{"compound": "triple perovskite Sr3NiTa2O9", "method": "PBE+U", "cell volume V [Å³]": 197.2, "number of atoms in the cell": 15}
{"compound": "zinc-blende Si0.5Ge0.5", "method": "GFN1-xTB (tight binding)", "unit cell volume (8 atoms) [Å³]": 185.1}
{"compound": "K2PmTbO4", "space_group": "P2/m", "method": "r²SCAN", "unit-cell volume [Å³]": 134.5, "number of formula units Z": 1, "volume per atom [Å³]": 16.81}
{"compound": "NbSSe", "space_group": "R3m, No. 160", "method": "PBE+D3(BJ)", "unit-cell volume (hexagonal axes) [Å³]": 176.8, "number of formula units Z": 3}
{"compound": "Rb3SrIO6", "space_group": "C2/c", "method": "r²SCAN", "volume of the unit cell (Z = 4) [Å³]": 841.7, "volume per atom [Å³]": 19.13}
{"compound": "Hg3Nb13N12", "space_group": "P-6m2", "method": "r²SCAN", "conventional cell volume [Å³]": 347.8, "number of atoms in the cell": 28}
{"compound": "Cs3TaO4", "space_group": "P63mc", "method": "PBE0", "volume of the conventional unit cell [Å³]": 447.8, "number of atoms in the cell": 16}
{"compound": "NbMoCN", "space_group": "P3m1, No. 156", "method": "PET-OMat-S (machine-learned potential)", "conventional cell volume [Å³]": 43.61, "number of formula units Z": 1}
{"compound": "gold vanadium sulfide (AuVS2)", "space_group": "P-6m2, No. 187", "method": "GGA-PBE", "unit cell volume [Å³]": 68.08, "number of atoms in the cell": 4}
{"compound": "tin platinum telluride (Sn2PtTe6)", "space_group": "P-3m1, No. 164", "method": "vdW-DF-C09", "cell volume (9 atoms) [Å³]": 258.5}
{"compound": "copper indium aluminum selenide (Cu2InAlSe4)", "space_group": "I-4, No. 82", "method": "HSE", "unit cell volume [Å³]": 374.2, "number of formula units Z": 2}
{"compound": "barium silver iron oxide (BaAgFe4O8)", "space_group": "C2/m, No. 12", "method": "r2SCAN+U", "cell volume V [Å³]": 384.7, "number of formula units Z": 2}
{"compound": "Ta2Pt3S2Se8", "space_group": "C2/m, No. 12", "method": "rVV10", "volume of the unit cell [Å³]": 663.8, "number of formula units Z": 2, "volume per atom [Å³]": 22.12}
{"compound": "berndtite (SnS2)", "space_group": "P-3m1, No. 164", "method": "MACE-MPA-0+D3(BJ) (machine-learned potential)", "conventional cell volume (3 atoms) [Å³]": 66.60, "volume per atom [Å³]": 22.20}
{"compound": "Pd7Tl", "space_group": "Fm-3m", "method": "r²SCAN", "unit cell volume (32 atoms) [Å³]": 502.6}
{"compound": "calcium gallium oxide (Ca2Ga2O5)", "space_group": "Ima2, No. 46", "method": "SevenNet-0 (machine-learned potential)", "conventional cell volume (Z = 4) [Å³]": 451.3}
{"compound": "potassium sodium iron oxide (K2NaFeO3)", "space_group": "Cmme, No. 67", "method": "r²SCAN", "unit cell volume [Å³]": 451.1, "number of formula units Z": 4, "volume per atom [Å³]": 16.11}
{"compound": "trigonal Te", "space_group": "P3121", "method": "r2SCAN+rVV10", "conventional cell volume (3 atoms) [Å³]": 102.8}
{"compound": "intermetallic AuInBi", "space_group": "P63mc, No. 186", "method": "r²SCAN", "volume of the unit cell [Å³]": 160.4, "number of formula units Z": 2}
{"compound": "Sr12BiCu12Sc11Se36", "space_group": "C2/m, No. 12", "method": "r²SCAN", "unit cell volume [Å³]": 3303, "number of formula units Z": 2}
{"compound": "BaSrPt2", "space_group": "Pmmn", "method": "r2SCAN+rVV10", "unit-cell volume [Å³]": 439.2, "number of atoms in the cell": 16, "volume per atom [Å³]": 27.45}
{"compound": "ordered HgSe0.25S0.75", "space_group": "Pm, No. 6", "method": "r2SCAN+D3(BJ)", "volume of the unit cell [Å³]": 203.6, "number of atoms in the cell": 8}
{"compound": "BaMnP", "space_group": "P4/nmm", "method": "r2SCAN+rVV10", "unit cell volume (6 atoms) [Å³]": 164.5}
{"compound": "Sn2S3Se", "space_group": "Cm", "method": "DFT-LDA", "volume of the unit cell [Å³]": 268.4, "number of formula units Z": 2, "volume per atom [Å³]": 22.37}
{"compound": "tantalum niobium carbide (Ta7NbC8)", "space_group": "C2/m, No. 12", "method": "GGA-PBE", "unit cell volume [Å³]": 358.9, "number of formula units Z": 2}
{"compound": "Ta5Ge2As", "space_group": "I4/mcm", "method": "r2SCAN+rVV10", "unit cell volume [Å³]": 522.2, "number of atoms in the cell": 32}
{"compound": "intermetallic Ti2Ni2Zn3", "space_group": "R-3m, No. 166", "method": "r2SCAN+rVV10", "unit cell volume (hexagonal axes) [Å³]": 285.6, "number of atoms in the cell": 21}
{"compound": "intermetallic Fe3Ni4", "space_group": "Immm, No. 71", "method": "GGA-PBEsol", "unit-cell volume (14 atoms) [Å³]": 150.0, "volume per atom [Å³]": 10.72}
{"compound": "Ti4AlC2Se", "space_group": "P-6m2, No. 187", "method": "GGA-PBEsol", "cell volume V [Å³]": 107.0, "number of atoms in the cell": 8}
{"compound": "intermetallic Y3ZrIr2Rh2", "space_group": "P4mm, No. 99", "method": "GGA-PBEsol", "unit cell volume [Å³]": 151.3, "number of formula units Z": 1}
{"compound": "Hf2MnVPt4", "space_group": "Cmmm", "method": "r²SCAN", "unit-cell volume [Å³]": 259.6, "number of formula units Z": 2}
{"compound": "WTaSe2Te2", "space_group": "P3m1, No. 156", "method": "rev-vdW-DF2", "unit cell volume [Å³]": 142.1, "number of formula units Z": 1}